Compound	Space group	Case	Functional	Remark	Result
ordered Cd₀.₅Zn₀.₅Se(110)	#31	top layer CdZnSe₂, then CdZnSe₂, from the bulk band edges	HSE06 hybrid DFT	-	surface ionization potential (IP) 6.19 eV
V₂AlC(0001) (P6₃/mmc) deposited on Cu₃Au(111) (Pm3̄m)	-	-	r2SCAN+rVV10	-	work of separation 4.05 J m⁻²; smallest cross-interface atomic separation 2.44 angstrom; work function of the film minus that of the substrate -0.146 eV
C₁₃H₂₀BrNO₂	#2	-	r2SCAN+rVV10	-	hole mass m_h at 5 degrees from [11̄0] 4.0 mₑ; effective mass of holes at 4° to the c-axis 26 mₑ
Pt₃Au₇	#38	-	PET-OMat-S (machine-learned potential)	without LO-TO splitting	maximum zone-center phonon frequency (no LO-TO splitting) 152 cm^-1
CrP₄	#12	-	r2SCAN meta-GGA	-	C46 -20.5 GPa
Mg₂ZnP₂(0001)	#156	-	r2SCAN meta-GGA	-	specific surface energy 0.71 J m⁻²
amorphous Si₂₁Se₇₉	-	-	r2SCAN+rVV10	a learned potential made the glass	clamped-ion relative permittivity 5.41; ε(0) 6.82
ZrTe(101̄0) (P6̄m2) deposited on ZrSiSe(001) (P4/nmm)	-	-	r2SCAN+rVV10	-	work of separation 0.28 J m⁻²; smallest cross-interface atomic separation 3.60 angstrom; work function of the film minus that of the substrate -0.30 eV
Na₂ThGeSe₄	#10	-	HSE06 hybrid DFT	-	calculated minimum direct band gap 2.16 eV; calculated E_g^SOC 1.85 eV; calculated lowest direct energy gap with spin–orbit effects 2.16 eV
CsCuRu₂O₈	#148	-	r2SCAN+U	-	electric field gradient V_zz at Cs 7.81 ×10²¹ V/m²; EFG asymmetry (Cs) 0.00; magnitude of the Cs quadrupole coupling constant 0.648 MHz; frequency of the uppermost Cs NQR line 0.139 MHz; electric field gradient V_zz at Cu -0.49 ×10²¹ V/m²; EFG asymmetry (Cu) 0.00
Sn₂S	#194	-	HSE06 hybrid DFT	-	lowest ω_opt(Γ) (< 0 if imaginary) -30.85 cm^-1
boron incorporated on aluminum, gallium or indium sites at the interface between In₀.₅Al₀.₅As and the In₀.₅Ga₀.₅As(001) substrate	-	1.44×10¹⁴ per cm²	HSE06 hybrid DFT	-	E(solute at interface) − E(solute in bulk In₀.₅Ga₀.₅As) 0.00 eV; E(solute at interface) − E(solute in bulk In₀.₅Al₀.₅As) -0.07 eV; partitioning energy (bulk In₀.₅Al₀.₅As minus bulk In₀.₅Ga₀.₅As) 0.07 eV; change in the band offsets of In₀.₅Al₀.₅As relative to In₀.₅Ga₀.₅As 0.00 eV
YbZnSn	#186	-	r2SCAN + SOC	The undoped crystal's own electrons and holes change the coefficient by 10 μV/K or more up to 10²¹ per cm³ at 300 K, up to 10²¹ at 600 K and up to 10²¹ at 900 K, and the second set's often at heavier doping and lower temperature too. Those values, of which some even have their sign reversed, hang on the overlap, and on giving electrons and holes the same relaxation time. r2SCAN can close a real gap	a-axis electrical conductivity per relaxation time σ/τ of the undoped material at 300 K 100 ×10¹⁸ per Ω m s; a-axis electrical conductivity per relaxation time σ/τ of the undoped material at 600 K 170 ×10¹⁸ per Ω m s; a-axis electrical conductivity per relaxation time σ/τ of the undoped material at 900 K 220 ×10¹⁸ per Ω m s; intrinsic c-axis conductivity normalised by the relaxation time τ at 300 K 33 ×10¹⁸ per Ω m s; intrinsic c-axis conductivity normalised by the relaxation time τ at 600 K 47 ×10¹⁸ per Ω m s; intrinsic c-axis conductivity normalised by the relaxation time τ at 900 K 61 ×10¹⁸ per Ω m s
Heusler Rh₂MnSn	-	-	SCAN	-	Rh spin moment 0.52 μB; Mn spin moment 4.00 μB
NaYbP₂S₆	#2	-	vdW-DF-cx	-	heat of formation -0.85 eV/atom
Pt(111) (Fm3̄m) deposited on CaZn₂P₂(0001) (P3̄m1), coincidence cell 2	-	-	r2SCAN+rVV10	this method failed a lab check: work of separation	work of separation 2.04 J m⁻²
Fr₂LiInCl₆	#225	neutral lithium monovacancy, 40-atom cell	r2SCAN meta-GGA	-	mean outward NN displacement Δr around the defect 0.088 angstrom; maximum displacement of a host atom from its unrelaxed position 0.088 angstrom
FeBr₂	#12	on the lattice of MnBr2	rVV10	-	mean nearest-neighbor separation 2.665 angstrom; avg. NN distance at the Fe site (6 neighbors) 2.669 angstrom
CoCl₂·H₂O	#33	-	r2SCAN+U+rVV10	-	magnitude of the O quadrupole coupling constant 9.82 MHz; frequency of the uppermost O NQR line 2.79 MHz
CaY₂Se₄	#74	-	r2SCAN+rVV10	-	rms vibrational amplitude of calcium along a single axis at T = 0 K 0.052 angstrom; rms vibrational amplitude of yttrium along a single axis at T = 0 K 0.040 angstrom; rms vibrational amplitude of selenium along a single axis at T = 0 K 0.043 angstrom
amorphous Hf₀.₅₃Al₀.₃₄Sr₀.₁₃O₀.₇₄₆N₀.₆₃₆	-	-	r2SCAN+rVV10	a learned potential made the glass	average Born effective charge of Al 2.76 e; average Born effective charge of Hf 4.48 e; average Born effective charge of N -2.90 e; average Born effective charge of O -2.39 e; average Born effective charge of Sr 2.60 e
Nb₅Sb₄ deposited on β-Ga₂O₃(001)	-	-	r2SCAN meta-GGA	-	interfacial energy 0.80 J m⁻²
RbBiS₂	#166	-	r2SCAN+rVV10	-	lattice thermal conductivity along the a axis at 300 K from the Boltzmann transport equation with r2SCAN 1.81 W/mK; lattice thermal cond. κ_latt ∥ b (T = 300 K, r2SCAN, Boltzmann eq.) 1.81 W/mK; lattice contribution to the c-axis thermal conductivity at 300 K from Boltzmann transport theory at the r2SCAN level 1.38 W/mK; phonon mean free path at which the normalized cumulative κ_L reaches 0.5 (BTE with r2SCAN, T = 300 K) 9.8 nm; isotropic average of the lattice thermal conductivity tensor at 300 K without isotopic disorder (phonon Boltzmann equation, r2SCAN meta-GGA) 1.67 W/mK; four-phonon contribution to the total scattering rate of heat-carrying phonons at 300 K (BTE, r2SCAN) 16.1 %
CsInSe3	Cc	-	PET-OMAD-S (machine-learned potential)	-	atomic volume 34.7 Å³ per atom